Computed values

| Crystal | Symmetry | Theory | Cell volume [Å³] | Number of atoms in the cell |
|---|---|---|---|---|
| Y2Sc3AlN6 | #12 | PBE | 291.3 | 24 |